- Rb4Mg3H10 (Cmce): r2SCAN dimensionless Fröhlich coupling strength for electrons 2.27, electron polaron binding energy Ep 189 meV, polaron mass for electrons 0.88 m_0, αh 4.40, hole polaron binding energy 381 meV, ⟨ħω_LO⟩ 80 meV
- ZnGeO3 (Amm2): r2SCAN dimensionless Fröhlich coupling strength for electrons 1.47, electron polaron binding energy Ep 96 meV, polaron mass for electrons 0.44 m_0, αh 4.37, hole polaron binding energy 283 meV, ⟨ħω_LO⟩ 64 meV
- Ca2Mg2CuP3 (P6_3/mmc): r2SCAN dimensionless Fröhlich coupling strength for electrons 0.681, electron polaron binding energy Ep 27 meV, polaron mass for electrons 0.46 m_0
- YBi2O4Cl (P4/mmm): r2SCAN dimensionless Fröhlich coupling strength for electrons 1.47, electron polaron binding energy Ep 72 meV, polaron mass for electrons 0.38 m_0, αh 2.90, hole polaron binding energy 145 meV, hole polaron effective mass 2.0 m_0